Calculated properties

crystal & symmetry & case & functional & remark & result \\
\hline
La5Rh3Ga2 & I213 & - & DFT (r2SCAN) & - & electrons per atom (filled shells, La 5d) 2.1; band centre from the Fermi level (filled shells, La 5d) -2.10 eV; electrons per atom (filled shells, La 4f) 0.2; band centre from the Fermi level (filled shells, La 4f) -1.83 eV; electrons per atom (filled shells, Rh 4d) 8.3; band centre from the Fermi level (filled shells, Rh 4d) -2.74 eV \\
MoAu5 & P2/m & +1.6% biaxial strain in the (001) plane & DFT-PBEsol & - & lattice constant a 4.337 Å; lattice constant b 4.103 Å; lattice constant c 6.115 Å; density 17.63 g/cm³; mean distance to the nearest neighbour 2.780 Å; shortest distance from Mo to its first shell of neighbours 2.779 Å \\
Pb2PtO6 & Pnnm & (111) surface & DFT (r2SCAN) & - & surface energy 1.20 J/m² \\
ZrNi2Ga on BeTe(001) & - & - & DFT (r2SCAN) & - & interface energy 0.31 J/m² \\
MgCd2Se2S & Cmc21 & - & r²SCAN+rVV10 & - & shear modulus 15.7 GPa; Young's modulus 43.0 GPa; Poisson ratio 0.37; density 4.61 g/cm³; hydrostatic bulk modulus 55.7 GPa; universal anisotropy index 0.17 \\
strontium gallium sulfide & Cccm & at T = 600 K & DFT (r2SCAN) & - & frequency below which heat is carried in 100 nm grains (50%) 59 cm-1; frequency below which heat is carried in 100 nm grains (90%) 169 cm-1 \\
CaPd3Al2 & P6/mmm & - & DFT (r2SCAN) & - & field gradient Vzz (Ca) 1.31 ×10²¹ V/m²; field gradient's asymmetry (Ca) 0.00; quadrupole coupling size (Ca) 1.29 MHz; highest NQR line (Ca) 0.277 MHz; field gradient Vzz (Pd) -7.28 ×10²¹ V/m²; field gradient's asymmetry (Pd) 0.43 \\
Si2(CN2)N2 & Aea2 & Ta_i center & r²SCAN with HSE06 band edges & further charges may be stable & zero phonon line (electron capture at charge 0) 2.75 eV; relaxation energy (electron capture at charge 0) 0.82 eV; mean phonon energy (electron capture at charge 0) 97 meV; lower bound on the Huang Rhys factor (electron capture at charge 0) 8.4; classical barrier to nonradiative capture (electron capture at charge 0) 1.15 eV; emission peak if radiative (electron capture at charge 0) 1.94 eV \\
NaBiMn2Cl8 & P2/m & - & r²SCAN+U+rVV10 & - & nearest neighbours (Mn–Cl) 2.49 Å; nearest neighbours (Bi–Cl) 2.70 Å; nearest neighbours (Na–Cl) 2.71 Å \\
ThBeSn & P63/mmc & - & DFT (r2SCAN) & - & electrons per atom (filled shells, Sn 5p) 2.6; band centre from the Fermi level (filled shells, Sn 5p) -3.13 eV \\
LiCrSnS4 & Imma & - & DFT (r2SCAN) & - & electron density of states mass 0.49 m_e; effective density of conduction states at 300 K 8.6e+18 per cm³; distance to the next conduction band of its spin 0.14 eV; hole mass 2.7 m_e; hole density of states mass 4.2 m_e; effective density of valence states at 300 K 2.2e+20 per cm³ \\
Sc2CI2 & R-3m & - & HSE06+D3 & - & computed band gap 0.56 eV \\
Mn3GaC & Pm-3m & - & r²SCAN+DMFT at 600 K with a fixed double counting & - & magnetic ions' share of the states at the poorer edge of the gap by DMFT, taken as 0 if there is no gap or a wide band sets it 0.00 % \\
C5H2AgN5 & Pna21 & - & r²SCAN+rVV10 shifted to the HSE06 gap & - & refractive index at 589 nm (along a) 1.89; refractive index at 589 nm (along b) 2.29; refractive index at 589 nm (along c) 2.18 \\
Co2In2Ga & Immm & - & DFT (r2SCAN) & - & quadrupole coupling size (In) 156 MHz; highest NQR line (In) 25.4 MHz; field gradient Vzz (Ga) 15.1 ×10²¹ V/m²; field gradient's asymmetry (Ga) 0.82; quadrupole coupling size (Ga) 62.5 MHz; highest NQR line (Ga) 34.5 MHz \\
Pd8Sn2Bi & Immm & - & DFT (r2SCAN) & - & nearest neighbours (Pd–Sn) 2.68 Å; nearest neighbours (Pd–Pd) 2.81 Å; nearest neighbours (Pd–Bi) 2.82 Å \\